## tetragonal Au1 Hf1 Sc1 Zn1 (P4mm, tetragonal)
HSE06 hybrid DFT results
remark: doubtful: it includes the strain energy of another functional's geometry
formation energy from the elements: -0.44 eV/atom

## trigonal Ir1 Mn1 O6 Sr1 (P312, trigonal)
r2SCAN+U results
C11: 223 GPa
C12: 106 GPa
C13: 66.6 GPa
C33: 118 GPa
C44: 43.3 GPa
C15: -16.5 GPa

## tetragonal P3 Pd7 Sc1 Sr2 (I-4m2, tetragonal)
r2SCAN meta-GGA results
imaginary part of the dielectric constant due to interband transitions at 0.5 eV: 45
imaginary part of the dielectric constant due to interband transitions at 0.75 eV: 48
imaginary part of the dielectric constant due to interband transitions at 1 eV: 21
imaginary part of the dielectric constant due to interband transitions at 1.25 eV: 23
imaginary part of the dielectric constant due to interband transitions at 1.5 eV: 20
imaginary part of the dielectric constant due to interband transitions at 2 eV: 17

## trigonal Ba1 Mg1 Pt2 Si2 (P-3m1, trigonal)
r2SCAN meta-GGA results
free-carrier plasma frequency: 5.30 eV
√⟨v_F²⟩: 7.28 ×10⁵ m/s
figure of merit ρ0λ: 14.0 ×10⁻¹⁶ Ω m²
minimum unscreened plasma frequency: 1.08 eV
max. plasma freq.: 6.44 eV
resistivity scaling figure of merit ρλ for the best axis: 9.56 ×10⁻¹⁶ Ω m²

## CdCu3O4 (R-3m)
SevenNet-l3i5 (machine-learned potential) results
volume: 10.5 Å³ per atom

## TiPtAu (P4/nmm)
r2SCAN meta-GGA results
reflectivity for light of wavelength 450 nm: 52 %
reflectivity for light of wavelength 550 nm: 53 %
reflectivity for light of wavelength 633 nm: 51 %
reflectivity for light of wavelength 650 nm: 51 %

## tetragonal Fe2 V1 W1 (P4/mmm, tetragonal)
HSE06 hybrid DFT results
remark: doubtful: it includes the strain energy of another functional's geometry
formation energy from the elements: 0.59 eV/atom

## monoclinic Bi1 Cl5 Zn1 (C2/c, monoclinic)
r2SCAN+rVV10 results
volume: 29.3 Å³ per atom

## orthorhombic Al1 As1 O6 Zn2 (Cmcm, orthorhombic)
r2SCAN+rVV10 results
calculated smallest direct band-gap energy Eg,dir: 2.36 eV

## trigonal As1 Ga1 Ge1 S1 (P3m1, trigonal), negative charge carriers (e⁻)
r2SCAN + spin-orbit coupling results
remark: The undoped crystal's own electrons and holes change the coefficient by 10 μV/K or more up to 10¹⁸ per cm³ at 900 K, and the second set's often at heavier doping and lower temperature too. Those values hang on the gap, and on giving electrons and holes the same relaxation time. r2SCAN usually makes a gap too narrow. HSE06 gives these bands a gap of 1.50 eV
thermoelectric power (TEP) at room temperature with doping of 1e+18 per cubic centimetre: -502 uV/K
thermoelectric power (TEP) at room temperature with doping of 1e+19 per cubic centimetre: -308 uV/K
thermoelectric power (TEP) at room temperature with doping of 1e+20 per cubic centimetre: -146 uV/K
thermoelectric power (TEP) at room temperature with doping of 1e+21 per cubic centimetre: -52 uV/K

## shandite-type Ni3Tl2S2, (0001) facet, top layer Tl, then S
r2SCAN meta-GGA results
vacuum work function: 4.01 eV

## monoclinic Ca1 Cs2 S1 Se3 Zn2 (Cm, monoclinic)
DFT (PBEsol) results
remark: doubtful
hole effective mass (harmonic mean over directions): 0.608 m_0

## monoclinic Ag2 Sc3 Sn4 (C2/m, monoclinic)
r2SCAN meta-GGA results
CIELAB lightness L*: 79
colour parameter a*: -1
CIELAB b*: 4
C* value in CIELAB color space: 4

## monoclinic Fe1 Te1 Y3 (P21/m, monoclinic)
r2SCAN meta-GGA results
remark: With all its spins parallel, the crystal lies 28 meV per spin above this order in r2SCAN+rVV10, which is far more than in the model. So its spins don't follow the model, and none of these values can be relied on
mean combined spin moment of each Fe atom and the polarization it induces: 1.46 μB

## tetragonal ZrO2(101)/ML ZrS2
r2SCAN+rVV10 results
remark: it rests on a soft mode; an idealized interface; this method failed its lab check
ion-relaxed inverse interfacial capacitance Ci⁻¹: 4.8 m²/F
relaxed-ion interfacial contribution to the equivalent oxide thickness: 1.6 angstrom

## Bi(SO3)F (P21/m)
r2SCAN meta-GGA results
remark: elastically unstable
C44: 14.7 GPa
C55: 3.1 GPa
C66: -2.7 GPa
C15: 7.4 GPa
C25: 3.5 GPa
C35: 1.9 GPa